Simulation summary

When TlInCl$_{2}$ (Amm2) is calculated with r2SCAN+rVV10, the volume of the conventional unit cell is 230.9 Å³ and the number of atoms in the cell is 8.
We ran SevenNet-l3i5 (machine-learned potential) on LaNi$_{2}$P$_{2}$ (I4/mmm) and found that its volume of the unit cell is 154.6 Å³ and its number of formula units Z is 2.
When zinc-blende Si$_{0.5}$Ge$_{0.5}$ is calculated with optB88-vdW, the unit-cell volume (8 atoms) is 176.9 Å³.
We ran r2SCAN on Au3Si4P4H (P3m1) and found that its unit cell volume (12 atoms) is 231.4 Å³ and its volume per atom is 19.28 Å³.
When TaNb$_{3}$N$_{4}$ (Pmm2) is calculated with SCAN, the cell volume is 87.55 Å³ and the number of formula units Z is 1.
We ran LDA on V$_{2}$PdCu (P4/mmm) and found that its unit-cell volume (Z = 1) is 50.05 Å³ and its volume per atom is 12.51 Å³.
When ScAlO$_{3}$ (Imma) is calculated with PBEsol, the unit-cell volume (20 atoms) is 189.6 Å³ and the volume per atom is 9.482 Å³.
We ran r2SCAN on K$_{6}$AmO$_{6}$ (R$\bar{3}$) and found that its unit cell volume (hexagonal axes, 39 atoms) is 728.1 Å³.
When GdZnGe (P6$_{3}$/mmc) is calculated with PBE+U, the unit-cell volume is 252.4 Å³ and the number of formula units Z is 4.
We ran PBEsol on Ta5MoC3N3 (Imm2) and found that its unit cell volume is 275.1 Å³ and its number of formula units Z is 2.
When Hf2Ir (I4/mcm) is calculated with r2SCAN, the unit cell volume (Z = 4) is 238.0 Å³.
We ran r2SCAN on SrRu$_{2}$SiP (I4mm) and found that its volume of the unit cell is 180.2 Å³ and its number of formula units Z is 2.
We ran PBEsol on FeZn (Pm$\bar{3}$m) and found that its unit cell volume (Z = 1) is 23.85 Å³.
We ran r2SCAN+rVV10 on FrAs2Se4 (P-1) and found that its volume of the conventional unit cell is 417.1 Å³ and its number of formula units Z is 2.
When BaCrF$_{6}$ (Fm$\bar{3}$m) is calculated with PBEsol, the unit cell volume is 673.2 Å³ and the number of formula units Z is 4.
When Rb2Al2As2O (P-1) is calculated with r2SCAN, the volume of the unit cell is 169.3 Å³ and the number of formula units Z is 1.
We ran optB88-vdW on KAgCdSeS (P$\bar{1}$) and found that its unit-cell volume (Z = 2) is 266.9 Å³.
When delafossite AgScO2 (R-3m) is calculated with r2SCAN, the conventional cell volume (hexagonal axes) is 165.8 Å³ and the number of atoms in the cell is 12.
When Sr$_{2}$AgP (R$\bar{3}$m) is calculated with LDA, the unit cell volume (hexagonal axes) is 359.0 Å³ and the number of atoms in the cell is 12.
We ran SevenNet-0 (machine-learned potential) on Sc$_{4}$CuAuAg$_{6}$ (I4mm) and found that its conventional cell volume (24 atoms) is 447.3 Å³.
When Ca$_{4}$Mn$_{2}$RuO$_{9}$ (R3) is calculated with r2SCAN+U, the cell volume V (hexagonal axes) is 596.6 Å³ and the number of formula units Z is 3.
We ran SevenNet-0 (machine-learned potential) on HgS (P3m1) and found that its volume of the unit cell is 434.3 Å³ and its number of formula units Z is 8.
When RbClF (I4/mmm) is calculated with SevenNet-l3i5 (machine-learned potential), the volume of the unit cell (12 atoms) is 314.5 Å³ and the volume per atom is 26.21 Å³.
We ran MACE-MPA-0 (machine-learned potential) on NiPtAu$_{2}$ (P$\bar{6}$m2) and found that its unit-cell volume is 63.24 Å³ and its number of formula units Z is 1.
When Ti$_{3}$Al (P6$_{3}$/mmc) is calculated with r2SCAN, the unit-cell volume (Z = 2) is 132.5 Å³ and the volume per atom is 16.56 Å³.
We ran CHGNet 0.3.0 (machine-learned potential) on Sr$_{3}$Ca$_{3}$HfO$_{8}$ (C2/m) and found that its volume of the unit cell (30 atoms) is 491.7 Å³ and its volume per atom is 16.39 Å³.
We ran SevenNet-0 (machine-learned potential) on CoFePdNi (P2/m) and found that its unit cell volume (Z = 1) is 48.89 Å³.
We ran r2SCAN+D3(BJ)-ATM on Sr$_{3}$AlO$_{4}$F (I4/mcm) and found that its unit cell volume (36 atoms) is 504.3 Å³ and its volume per atom is 14.01 Å³.
We ran PBEsol on tetragonal LaC2 (I4/mmm) and found that its conventional cell volume is 98.82 Å³ and its number of atoms in the cell is 6.
We ran r2SCAN+U on V$_{4}$O$_{5}$ (I4/m) and found that its unit-cell volume (18 atoms) is 182.3 Å³ and its volume per atom is 10.13 Å³.
We ran rev-vdW-DF2 on brucite Mg(OH)$_{2}$ (P$\bar{3}$m1) and found that its unit cell volume is 40.60 Å³ and its number of formula units Z is 1.
We ran r2SCAN on KZn4SbO7 (P6_3mc) and found that its conventional cell volume (Z = 2) is 324.5 Å³.